compound & symmetry & method & remark & result \\
\hline
NbSiSb & P4/nmm & r2SCAN & - & magnetic moment per formula unit 0.00 μB \\
CaHf$_2$P$_3$ & P$\bar{3}$m1 & r2SCAN & - & total spin moment 0.00 μB per formula unit \\
Rb$_3$Bi$_2$ZrTe$_6$ & C2/m & r2SCAN+rVV10 & - & net magnetic moment 1.00 μB per formula unit \\
ThC2Cl2 & Pmmn & r2SCAN+rVV10 & - & total magnetic moment per formula unit 0.00 μB \\
Sr$_2$LaN$_2$ & R$\bar{3}$m & rev-vdW-DF2 & - & total spin moment per formula unit 0.00 μB \\
AlSiCN & Pmn2$_1$ & r2SCAN+rVV10 & - & net moment 0.00 μB/formula unit \\
FeCoNi4B6 & Cm & LDA & another spin order may be lower & total spin moment 0.65 μB per formula unit \\
InGa3N4 & Pmn21 & r2SCAN & - & magnetic moment per formula unit 0.00 μB \\
cubic spinel cadmium indium oxide & - & r2SCAN+rVV10 & - & net moment per formula unit 0.00 μB \\
Ni$_2$AlB$_2$ & Cmmm & r2SCAN & - & magnetic moment 0.00 μB/formula unit \\
Ru$_4$Pt$_2$CoNiAl$_8$ & I4/mmm & PBEsol & another spin order may be lower & total spin moment per formula unit 0.52 μB \\
ScSb$_3$Te$_6$ & R$\bar{3}$m & HSE06+D3 & - & magnetic moment 0.00 μB per formula unit \\
Zr$_3$O$_4$TeS & P4/nmm & r2SCAN+rVV10 & - & total spin moment per formula unit 0.00 μB \\
β-gallium monosulfide & P6$_3$/mmc & rev-vdW-DF2 & - & net magnetic moment 0.00 μB per formula unit \\
V4CrFe & C2/m & r2SCAN & - & net magnetic moment 0.00 μB/formula unit \\
B6P & R-3m & r2SCAN+rVV10 & - & magnetic moment 0.00 μB per formula unit \\
NaAl(CO3)2 & R-3 & HSE06 & - & M$_{tot}$ per f.u. 0.00 μB \\
Mn$_3$Cu & Pm$\bar{3}$m & rMS-RPBEl & doubtful: the run may have ended in a false, metastable or unconverged electronic or spin state; other calculations of this phase find no net moment & net magnetic moment 2.19 μB per formula unit \\
Rh4P5Te3 & R3 & r2SCAN & - & magnetic moment 0.00 μB/formula unit \\
Rb$_2$Ra$_5$Pd$_2$Te$_2$ & P$\bar{3}$m1 & r2SCAN+rVV10 & - & magnetic moment 0.00 μB/formula unit \\
Cs3KMg2F9 & P-3m1 & r2SCAN & - & magnetic moment per formula unit 1.00 μB \\
HfTiMn & Amm2 & r2SCAN & - & magnetic moment per formula unit 0.23 μB \\
Sr$_3$Pb$_4$Te$_7$ & R3 & r2SCAN+rVV10 & - & total spin moment 0.00 μB/formula unit \\
As$_2$Se$_2$S & C2/m & r2SCAN+rVV10 & - & net magnetic moment 0.00 μB/formula unit \\
La$_2$SnO$_4$ & I4/mmm & r2SCAN+rVV10 & - & total spin moment 0.00 μB per formula unit \\
PtCoAl & Pnma & PBEsol & another spin order may be lower & magnetic moment per formula unit 1.02 μB \\
CuCo$_2$O$_3$(OH) & P2$_1$/m & r2SCAN+U & - & net magnetic moment 0.00 μB per formula unit \\
L12 Cu$_3$Al & Pm$\bar{3}$m & r2SCAN & - & magnetic moment per formula unit 0.00 μB \\
BaAg2Tl & C2/m & PBEsol & - & magnetic moment 0.00 μB per formula unit \\
Sc$_{11}$Rh$_4$ & Fm$\bar{3}$m & r2SCAN & - & total spin moment per formula unit 0.43 μB \\
MnFeGe & P4/nmm & PBE & - & total spin moment 4.9 μB/formula unit \\
Sr$_2$YAgSe$_4$ & Cmmm & r2SCAN & - & net magnetic moment 0.00 μB per formula unit \\